First-principles data

Sr2Ni2Ir in Immm by r²SCAN -> formation energy -0.1 eV/atom
Bi3 Ga3 In1 P1 in Pmm2, No. 25 by r²SCAN -> formation energy -0.1 eV/atom
Au2In in P63/mmc by WC (remark: doubtful: it includes the strain energy of another functional's geometry) -> formation energy -0.1 eV/atom
post-titanite CaGe2O5 by HSE06 -> formation energy -2.1 eV/atom